Simulation summary

AuLaSe [P4/nmm, no. 129] / r2SCAN+rVV10 / interband part of Im ε(ω) at a photon energy of 0.5 eV: 22 / interband part of Im ε(ω) at a photon energy of 0.75 eV: 19 / interband part of Im ε(ω) at a photon energy of 1 eV: 28 / interband part of Im ε(ω) at a photon energy of 1.25 eV: 16 / interband part of Im ε(ω) at a photon energy of 1.5 eV: 8.7 / interband part of Im ε(ω) at a photon energy of 2 eV: 4.2
Sc3Zr2Al [Cmmm] / DFT-r2SCAN / interband part of Im ε(ω) at a photon energy of 0.5 eV: 66 / interband part of Im ε(ω) at a photon energy of 0.75 eV: 49 / interband part of Im ε(ω) at a photon energy of 1 eV: 45 / interband part of Im ε(ω) at a photon energy of 1.25 eV: 39 / interband part of Im ε(ω) at a photon energy of 1.5 eV: 32 / interband part of Im ε(ω) at a photon energy of 2 eV: 19
ZnMgCa5 [P4/mmm, no. 123] / DFT-r2SCAN / interband part of Im ε(ω) at a photon energy of 3 eV: 3.0 / interband part of Im ε(ω) at a photon energy of 5 eV: 3.2
Hf4GaC2Sb [P-6m2] / DFT-r2SCAN / interband part of Im ε(ω) at a photon energy of 3 eV: 10 / interband part of Im ε(ω) at a photon energy of 5 eV: 9.5